At the r²SCAN+rVV10 level, cubic DyNiSb(110) on an orthorhombic BaAu₂P₄(001) substrate shows a shortest distance across the interface of 2.27 Å.

According to r²SCAN+rVV10, tetragonal Ta₄N₅(100) on a tetragonal InGaSb₂(001) [zincblende (100)] substrate has a shortest distance across the interface of 2.85 Å and a dipole-induced potential shift at the interface of -0.57 eV.

According to r²SCAN+rVV10, hexagonal NbN(101̄0) on a cubic CdSe(110) substrate has a shortest distance across the interface of 2.33 Å and a dipole-induced potential shift at the interface of -0.08 eV.

According to r²SCAN+rVV10, tetragonal Hf₅Te₄(110) on a tetragonal NbP(001) substrate has a shortest distance across the interface of 2.67 Å.

At the r²SCAN+rVV10 level, P63/mmc Ru(0001) on Pm-3m Ca3PN(100), fit 3 shows a shortest distance across the interface of 2.08 Å and a dipole-induced potential shift at the interface of 2.37 eV.

At the r²SCAN+rVV10 level, SiO₂(100) [P4₁2₁2] on a tetragonal AlInP₂(100) [zincblende (110)] substrate shows a shortest distance across the interface of 1.67 Å.

According to r²SCAN+rVV10, hexagonal C(0001) on a trigonal SrZn₂P₂(0001) substrate has a shortest distance across the interface of 3.53 Å and a dipole-induced potential shift at the interface of -0.60 eV.

According to r²SCAN+rVV10, Fm-3m ZrN(100) on I41/amd LuVO4(110) has a shortest distance across the interface of 2.11 Å and a dipole-induced potential shift at the interface of -2.76 eV.

At the r²SCAN+rVV10 level, cubic TbAs(100) on a cubic SrS(100) substrate shows a shortest distance across the interface of 2.91 Å and a dipole-induced potential shift at the interface of 1.38 eV.

At the r²SCAN+rVV10 level, monoclinic CoGe(001) on a cubic CaF₂(111) substrate shows a shortest distance across the interface of 1.98 Å and a dipole-induced potential shift at the interface of 0.49 eV.

At the r²SCAN+rVV10 level, P63/mmc V2AlC(0001) on P63/mmc MoSe2(0001) shows a shortest distance across the interface of 2.41 Å and a dipole-induced potential shift at the interface of 0.370 eV.

According to r²SCAN+rVV10, P-421c Pd4Se(100) on I4/mmm Pt2Si(112) has a shortest distance across the interface of 2.25 Å.

According to r²SCAN+rVV10, C2/m Ni3Sn4(100) on P-31m CaSb2O6(10-12) has a shortest distance across the interface of 1.89 Å and a dipole-induced potential shift at the interface of -0.355 eV.

According to r²SCAN+rVV10, cubic MgO(100) on a cubic Si(100) substrate, coincidence cell 2 has a shortest distance across the interface of 1.74 Å and a dipole-induced potential shift at the interface of -1.80 eV.

At the r²SCAN+rVV10 level, cubic C(111) on a rhombohedral NiTiO₃(0001) substrate shows a shortest distance across the interface of 1.98 Å.

At the r²SCAN+rVV10 level, Pm-3m TiRe(100) on P4/mmm K2PdCl4(001) shows a shortest distance across the interface of 2.42 Å and a dipole-induced potential shift at the interface of 2.09 eV.

At the r²SCAN+rVV10 level, monoclinic TiO(001) on a rhombohedral InF₃(011̄2) substrate shows a shortest distance across the interface of 1.93 Å and a dipole-induced potential shift at the interface of -1.18 eV.

According to r²SCAN+rVV10, cubic AcH₂(111) on a monoclinic Ba₂Bi₂O₅(101̄) substrate has a shortest distance across the interface of 2.38 Å and a dipole-induced potential shift at the interface of 0.604 eV.

At the r²SCAN+rVV10 level, TiSi₂(001) [Fddd] on a hexagonal CdS(0001)A substrate shows a shortest distance across the interface of 2.20 Å and a dipole-induced potential shift at the interface of -1.13 eV.

At the r²SCAN+rVV10 level, hexagonal Ru(0001) on a tetragonal NbP(001) substrate, coincidence cell 2 shows a shortest distance across the interface of 2.58 Å.

According to r²SCAN+rVV10, tetragonal InGaAs₂(001) [zincblende (100)] on a tetragonal CdSnP₂(100) substrate, coincidence cell 3 has a minimum film–substrate interatomic distance of 2.35 Å.

At the r²SCAN+rVV10 level, tetragonal TiAl(110) on a tetragonal InGaP₂(001) [zincblende (100)] substrate shows a shortest distance across the interface of 2.58 Å and a dipole-induced potential shift at the interface of -0.09 eV.

According to r²SCAN+rVV10, P6/mmm LaGa2(0001) on F-43m AlP(110) has a shortest distance across the interface of 2.73 Å and a dipole-induced potential shift at the interface of -1.92 eV.

At the r²SCAN+rVV10 level, monoclinic Ta₆S(101̄) on a monoclinic HfZrO₄(001) [ferroelectric hafnia (100)] substrate shows a shortest distance across the interface of 2.06 Å and a dipole-induced potential shift at the interface of -0.478 eV.

According to r²SCAN+rVV10, Cmcm ZrGe2(010) on P42/nmc ZrO2(101), fit 3 has a shortest distance across the interface of 1.98 Å and a dipole-induced potential shift at the interface of 0.0487 eV.

At the r²SCAN+rVV10 level, cubic Nb₃Au(111) on a rhombohedral NiBr₂(0001) substrate shows a shortest distance across the interface of 2.70 Å and a dipole-induced potential shift at the interface of -0.959 eV.

According to r²SCAN+rVV10, tetragonal TaNi₂(001) on a tetragonal InGaSb₂(001) [zincblende (100)] substrate has a shortest distance across the interface of 2.51 Å and a dipole-induced potential shift at the interface of 1.05 eV.

At the r²SCAN+rVV10 level, cubic C(110) on a hexagonal AlN(112̄0) substrate shows a shortest distance across the interface of 1.46 Å.

At the r²SCAN+rVV10 level, cubic SrMg(100) on a cubic NaBr(100) substrate shows a shortest distance across the interface of 3.16 Å and a dipole-induced potential shift at the interface of 0.821 eV.

At the r²SCAN+rVV10 level, P63/mmc Ti2AlC(0001) on P63/mmc BN(0001) shows a shortest distance across the interface of 2.19 Å and a dipole-induced potential shift at the interface of 1.81 eV.

According to r²SCAN+rVV10, tetragonal TaO₂(100) on an orthorhombic FeP₂(001) substrate has a shortest distance across the interface of 1.74 Å and a dipole-induced potential shift at the interface of -0.30 eV.

According to r²SCAN+rVV10, P63/mmc Sr(10-10) on C2/m Lu2Si2O7(110) has a shortest distance across the interface of 2.49 Å and a dipole-induced potential shift at the interface of 0.0504 eV.